r2SCAN meta-GGA run on cubic Zr6ZnBi (Pm-3, #200) finished: Im ε_inter at ħω = 0.5 eV = 101, Im ε_inter at ħω = 0.75 eV = 61, Im ε_inter at ħω = 1 eV = 58, Im ε_inter at ħω = 1.25 eV = 39, Im ε_inter at ħω = 1.5 eV = 29, Im ε_inter at ħω = 2 eV = 21
r2SCAN meta-GGA run on tetragonal SrRu2Si2 (I4/mmm, #139) finished: Im ε_inter at ħω = 3 eV = 9.9, Im ε_inter at ħω = 5 eV = 8.0